Simulation summary

Task: estimate the PET-OMat-S (machine-learned potential) result for Co2AlSiGe (space group Cm).
Answer: unit cell volume 130.6 Å³ and number of formula units Z 2

Task: estimate the DFT (PBE) result for Sn (space group Cmce).
Answer: unit cell volume (8 atoms) 253.3 Å³

Q: What does DFT (PBEsol) give for ZnTiGeO$_5$ (space group C2/c)?
A: The unit cell volume (Z = 4) is 386.9 Å³.

Q: What does r2SCAN+U give for NiFeTeO6 (space group P42nm)?
A: The unit cell volume (18 atoms) is 189.7 Å³.

Q: What does r2SCAN meta-GGA give for Hf$_8$MnNi$_2$ (space group C2/m)?
A: The unit cell volume (Z = 2) is 415.8 Å³ and the volume per atom is 18.90 Å³.

Task: estimate the r2SCAN meta-GGA result for LaPt5Si2 (space group Immm).
Answer: unit cell volume (Z = 2) 272.8 Å³

Q: What does PET-OMat-S (machine-learned potential) give for Hf$_4$GeSi (space group I422)?
A: The unit cell volume is 229.0 Å³ and the number of formula units Z is 2.

Q: What does HISS give for AlPt2In (space group Cmcm)?
A: The unit cell volume is 274.2 Å³ and the number of formula units Z is 4.